DFT results

Fe(SO₄)₂ (#12)
functional: r²SCAN+U+rVV10 shifted to the HSE06 gap
computed offset of the absorption onset above the band gap: 0.19 eV
photon energy hν at the 10 per micron onset of direct absorption: 2.20 eV
α_direct at λ = 589 nm: 4.8 per μm
limiting efficiency of a 0.5-micrometre-thick solar cell based on the direct absorption spectrum: 23.0 %

CaI₂·4H₂O (#14)
functional: r²SCAN+rVV10
enthalpy of formation: -1.25 eV per atom

montroydite (mercury oxide) (#62), Hg 4f level, reference: mercury, in space group 166
functional: r²SCAN
binding energy relative to the valence band maximum: 99.07 eV
core-level shift: -0.83 eV
initial-state contribution to the core-level shift: -1.74 eV
final-state contribution to the CLS: 0.91 eV

Li₅CmO₅ (#12)
functional: r²SCAN
computed E_g: 0.00 eV

Cs₂PbF₈ (#12)
functional: r²SCAN shifted to the HSE06 gap
photon energy hν at the 1 per micron onset of direct absorption: 6.98 eV
computed offset of the absorption onset above the band gap: 1.82 eV
photon energy hν at the 10 per micron onset of direct absorption: 7.24 eV
α_direct at λ = 589 nm: 0.00 per μm
limiting efficiency of a 0.5-micrometre-thick solar cell based on the direct absorption spectrum: 0.0 %

RbV(SO₄)₂ (#148)
functional: r²SCAN+U
u_rms,∥c(O, 298 K): 0.136 angstrom
u_rms,⊥c(O, 298 K): 0.108 angstrom

C₁₀H₄Cl₂N₂S (#2), at p = 3 GPa
functional: r²SCAN
remark: doubtful
hole conductivity effective mass (directional harmonic mean): 1.193 m0

Mg4CuZn (I422), (100) surface, 16.4 Å film
functional: optB88-vdW
remark: doubtful: it includes the strain energy of another functional's geometry
surface energy σ: 0.93 J m-2

Rb₂Cu₂PuS₄ (#12)
functional: r²SCAN
maximum spin moment within an atomic sphere: 4.21 Bohr magnetons

LaCuAuGa₂ (#44)
functional: r²SCAN
Fermi-level density of states g(E_F) in the presence of SOC: 0.55 per eV per atom

film of orthorhombic Ca₃SiO (110) on hexagonal WSe₂ (0001)
functional: r²SCAN+rVV10 with HSE06 band edges
E_v(Ca₃SiO) - E_v(WSe₂): 1.29 eV
E_c(Ca₃SiO) - E_c(WSe₂): 0.430 eV

Ho₂S₃ (diholmium trisulfide) (#62)
functional: HSE
remark: 4f levels left out
computed direct gap E_g^dir: 1.35 eV
measured: Ho2S3 (monoclinic, P21/m): band gap = 2.58 eV

Zr₂TiCo₄As₄ (#6)
functional: r²SCAN
volume per atom: 15.4 Å³/atom

NiAg₇ (#225)
functional: SevenNet-l3i5 (machine-learned potential)
lowest zone-center optical phonon frequency (negative if imaginary): 72.44 cm⁻¹

InGaAl₂N₄ (#31)
functional: r²SCAN+rVV10
shear modulus μ: 102 GPa
Young's modulus E: 259 GPa

MgSO₄ (anhydrous magnesium sulfate) (#63), (111) slab, top layer half a plane of Mg, then O, 2 O, S and MgO
functional: r²SCAN
change in distance of the outermost Mg atoms from the slab midplane on relaxation: -0.86 angstrom

Sn₂Ge₄SiC (#42)
functional: SevenNet-l3i5 (machine-learned potential)
enthalpy of formation: 0.35 eV per atom

C16H8I2N2O2 (P21/c)
functional: r²SCAN+rVV10
conduction-band density-of-states effective mass: 6.4 m0
electron effective density of states (Nc) at 300 K: 4.1e+20 cm⁻³
energy of the next conduction band above the lowest one: 0.00 eV
m_h*: 6.6 m0
valence-band density-of-states effective mass: 9.3 m0
hole effective density of states (Nv) at 300 K: 7.1e+20 cm⁻³

Cu₂InAlSe₄ (#82), electrons in the conduction band
functional: HSE06 + SOC
max. power factor/τ (T = 300 K): 1.5 ×10¹⁰ W/(m K² s)
max. power factor/τ (T = 600 K): 4.0 ×10¹⁰ W/(m K² s)
max. power factor/τ (T = 900 K): 7.1 ×10¹⁰ W/(m K² s)

PdSe (palladium monoselenide) (#135), copper in an interstitial position (Cuᵢ), growth conditions most conducive to defect formation
functional: r²SCAN with HSE06 band edges
defect formation energy at the valence band maximum (q = +1): -0.42 eV
defect formation energy at the valence band maximum (q = 0): 0.48 eV

Rb₂Mg₅As₄ (#63), hydrogen in an interstitial position (Hᵢ)
functional: r²SCAN+rVV10 with HSE06 band edges
trap level E_t − E_v (+/−): 1.13 eV
trap depth E_c − E_t (+/−): 0.98 eV

Pb5Bi2S8 (Cmcm)
functional: HSE
computed direct gap E_g^dir: 0.96 eV
computed E_g^SOC: 0.37 eV

BaCrO₄ (barium chromate(VI)) (#62), (100) slab, d_slab = 13.5 Å
functional: rev-vdW-DF2
computed E_g: 2.49 eV
measured: bulk BaCrO4 (Pnma): band gap = 2.63 eV

FeIr₄Al₃ (#123)
functional: r²SCAN
density: 14 g/cm³

DyZn2 (Imma)
functional: r²SCAN
number of electrons in occupied 5d states per Dy atom: 2.7
centroid of the occupied Dy 5d PDOS (E_F = 0): -1.93 eV
number of electrons in occupied 3d states per Zn atom: 9.9
centroid of the occupied Zn 3d PDOS (E_F = 0): -7.24 eV

MgZr₂ (#166)
functional: phonons alone in r²SCAN, at 300 K
electron MFP at 300 K (r²SCAN, incl. SOC correction if any): 4.1 nm
ρ_ph(300 K) from r2SCAN with any SOC correction: 57.74 μΩ-cm

Sr₄SbAsBr₂ (#11)
functional: r²SCAN
remark: doubtful
conduction-band effective mass: 0.35 m0

FeIr5 (Cmmm)
functional: r²SCAN
Fe 3d partial density of states at the Fermi level per eV per Fe atom: 0.51
Ir 5d partial density of states at the Fermi level per eV per Ir atom: 0.75

GaAl (P-1)
functional: r²SCAN
imaginary part of the dielectric constant due to interband transitions at 0.5 eV: 183
imaginary part of the dielectric constant due to interband transitions at 0.75 eV: 92
imaginary part of the dielectric constant due to interband transitions at 1 eV: 69
imaginary part of the dielectric constant due to interband transitions at 1.25 eV: 57
imaginary part of the dielectric constant due to interband transitions at 1.5 eV: 53
imaginary part of the dielectric constant due to interband transitions at 2 eV: 18

BaV₂O₂F₈ (#2)
functional: r²SCAN+rVV10
energy above the hull (EAH): 0.0 meV/atom
crystal binding energy relative to isolated atoms: 5.22 eV per atom
density: 4.14 g/cm³

Ta6RuGa (Pm-3)
functional: r²SCAN
Ta 5d partial density of states at the Fermi level per eV per Ta atom: 0.61
Ru 4d partial density of states at the Fermi level per eV per Ru atom: 0.22
Ga 4s partial density of states at the Fermi level per eV per Ga atom: 0.030
Ga 4p partial density of states at the Fermi level per eV per Ga atom: 0.13

ZrTiV₂Si₂ (#99), using the ZrTiTa₂Si₂ cell parameters
functional: HSE
computed E_g: 0.00 eV